DFT results

* CsNaZrF6 [F-43m]: DFT-r2SCAN density 3.55 g/cm³, energy above competing phases 35 meV/atom, cohesive energy 5.05 eV/atom
* triclinic Cs1 Na1 Pb2 Se3 [P1̄]: r2SCAN+rVV10 net magnetic moment 0.00 μB per atom
* rhombohedral ordered AgI₀.₅Cl₀.₅ [R32]: DFT-HSE06 computed least direct gap 2.77 eV
* rhombohedral B2 P1 Sb1 [R3m], (0001)-plane biaxial strain: +3%: GW (G₀W₀@PBE) computed band gap 1.06 eV
* In2Ga2Si3O10 [Fdd2]: DFT-r2SCAN computed band gap 3.69 eV
* rhombohedral Mo2 Na1 S4 [R3̄m]: DFT-PBEsol formation energy -0.73 eV per atom
* K2TaNbO6 [Fm-3m]: DFT-PBEsol mean electronic relative permittivity 5.986, long-wavelength refractive index (mean over directions) 2.447, birefringence (extraordinary less ordinary index) 0.000 [observed: KTa0.5Nb0.5O3 (alloy): refractive index = 2.275 (film, at 488 nm)]
* hexagonal Au1 Be3 Ta2 [P6₃/mmc]: DFT-r2SCAN volume 12.8 Å³ per atom